First-principles data

tetragonal SnTiO₄ (I4₁md) by r2SCAN meta-GGA => vibrational entropy (50 K) 5.4 J/(mol K), vibrational entropy (100 K) 22.2 J/(mol K), vibrational entropy (200 K) 65.4 J/(mol K), vibrational entropy (298 K) 105.0 J/(mol K), vibrational entropy (600 K) 193.8 J/(mol K), vibrational entropy (1000 K) 265.8 J/(mol K)
monoclinic sodium tetrahydroxidozincate (Na₂Zn(OH)₄) (P2₁/c) by r2SCAN meta-GGA => vibrational entropy (50 K) 14 J/(mol K), vibrational entropy (100 K) 54 J/(mol K), vibrational entropy (200 K) 132 J/(mol K), vibrational entropy (298 K) 197 J/(mol K), vibrational entropy (600 K) 336 J/(mol K), vibrational entropy (1000 K) 452 J/(mol K)
Sr2ZnScO5 (Cmc21) by r2SCAN meta-GGA => vibrational entropy (50 K) 14.4 J/(mol K), vibrational entropy (100 K) 55.8 J/(mol K), vibrational entropy (200 K) 144.0 J/(mol K), vibrational entropy (298 K) 215.1 J/(mol K), vibrational entropy (600 K) 359.1 J/(mol K), vibrational entropy (1000 K) 470.7 J/(mol K)
orthorhombic PtSi₂ (Pnnm) by r2SCAN meta-GGA => vibrational entropy (50 K) 6.6 J/(mol K), vibrational entropy (100 K) 22.8 J/(mol K), vibrational entropy (200 K) 55.2 J/(mol K), vibrational entropy (298 K) 79.8 J/(mol K), vibrational entropy (600 K) 128.7 J/(mol K), vibrational entropy (1000 K) 166.2 J/(mol K)
monoclinic Sn₃In₂S₇ (P2₁/m) by r2SCAN meta-GGA => vibrational entropy (50 K) 64 J/(mol K), vibrational entropy (100 K) 160 J/(mol K), vibrational entropy (200 K) 317 J/(mol K), vibrational entropy (298 K) 425 J/(mol K), vibrational entropy (600 K) 626 J/(mol K), vibrational entropy (1000 K) 778 J/(mol K)
orthorhombic RuCo (Pmma) by r2SCAN meta-GGA => vibrational entropy (50 K) 2.6 J/(mol K), vibrational entropy (100 K) 14.4 J/(mol K), vibrational entropy (200 K) 39.2 J/(mol K), vibrational entropy (298 K) 56.8 J/(mol K), vibrational entropy (600 K) 90.2 J/(mol K), vibrational entropy (1000 K) 115.4 J/(mol K)
antiperovskite lithium oxide bromide (Li3OBr) by r2SCAN meta-GGA => vibrational entropy (50 K) 7.0 J/(mol K), vibrational entropy (100 K) 27.0 J/(mol K), vibrational entropy (200 K) 72.5 J/(mol K), vibrational entropy (298 K) 110.5 J/(mol K), vibrational entropy (600 K) 189.0 J/(mol K), vibrational entropy (1000 K) 251.0 J/(mol K)
V(CO3)2 (P21/c) by r2SCAN+U => vibrational entropy (50 K) 8.1 J/(mol K), vibrational entropy (100 K) 30.6 J/(mol K), vibrational entropy (200 K) 81.9 J/(mol K), vibrational entropy (298 K) 127.8 J/(mol K), vibrational entropy (600 K) 237.6 J/(mol K), vibrational entropy (1000 K) 336.6 J/(mol K)